Calculated properties

DFT-r2SCAN predicts that CaRuGe (space group P4/nmm, #129) has a field gradient Vzz (Ca) of -1.44 ×10²¹ V/m², a field gradient's asymmetry (Ca) of 0.00, a quadrupole coupling size (Ca) of 1.42 MHz, a highest NQR line (Ca) of 0.305 MHz, a field gradient Vzz (Ru) of 8.05 ×10²¹ V/m² and a field gradient's asymmetry (Ru) of 0.00. DFT-HSE06 gives a neutral In vacancy (site 1 of 2) in TlIn4I5 (space group Immm, #71) (pure-element reservoirs, 30-atom supercell) (remark: doubtful: it includes the strain energy of another functional's geometry) a defect formation energy of 0.90 eV. r²SCAN + SOC gives Sc2SiS (space group R-3m, #166) (remark: The undoped crystal's own electrons and holes change the coefficient by 10 μV/K or more up to 10²¹ per cm³ at 300 K, up to 10²¹ at 600 K and up to 10²¹ at 900 K, and the second set's often at heavier doping and lower temperature too. Those values, of which some even have their sign reversed, hang on the overlap, and on giving electrons and holes the same relaxation time. r2SCAN can close a real gap. HSE06 gives these bands no gap) a undoped carriers of each sign (300 K) of 1.4e+21 per cm³, a undoped carriers of each sign (600 K) of 1.5e+21 per cm³ and a undoped carriers of each sign (900 K) of 1.6e+21 per cm³. DFT-r2SCAN predicts that Mn2PtAl (space group Pnma, #62) has a density of 9.61 g/cm³, an energy above competing phases of 2 meV/atom, a cohesive energy of 4.56 eV/atom and a states at Fermi level of 0.42 per eV per atom. r²SCAN+rVV10 gives Y8Sn3Te4Se (space group R-3m, #166) a states at the Fermi level per eV per atom of its element (Y 4d) of 0.41, a states at the Fermi level per eV per atom of its element (Sn 5s) of 0.002, a states at the Fermi level per eV per atom of its element (Sn 5p) of 0.10, a states at the Fermi level per eV per atom of its element (Te 5s) of 0.002, a states at the Fermi level per eV per atom of its element (Te 5p) of 0.055 and a states at the Fermi level per eV per atom of its element (Se 4p) of 0.040. DFT-r2SCAN gives CaHfRh (space group P4/nmm, #129) a states at the Fermi level of 0.98 per eV per atom. r²SCAN+rVV10 gives C6H12Cl4N2O2Sn (space group P-1, #2) a calculated band gap of 4.31 eV. DFT-r2SCAN predicts that L12 trinickel aluminide (absolute temperature 600 K) has a median free path (heat carriers) of 10 nm, a median speed (heat carriers) of 3.3 km/s and a median lifetime (heat carriers) of 2.7 ps. r²SCAN and r²SCAN+rVV10 predicts that Ba3SnS4 (space group Pmm2, #25) has a refractive indices for light polarised (along a) of 2.617, a refractive indices for light polarised (along b) of 2.404 and a refractive indices for light polarised (along c) of 2.384. DFT-r2SCAN gives Ir-193 Mossbauer data on La4Ir3 (space group C2/m, #12) a mean isomer shift against Ir metal of 2.76 mm/s. DFT-r2SCAN gives YTiRuO6 (space group P-31c, #163) an energy of formation of -2.64 eV per atom. r²SCAN+rVV10 gives K2PbUTe4 (space group P2/m, #10) a distance to the next valence band of its spin of 0.27 eV.